{"formula": "Hf3Zr2N4", "sg": "C2/m", "case": "interstitial F", "xc": "DFT-r2SCAN", "binding energy for single-F insertion [eV]": 3.07, "excess volume of the cell with one added F atom over the pristine cell [Å³]": 3.6, "M_tot(host cell + one F atom) − M_tot(host cell) [Bohr magnetons]": 0.00}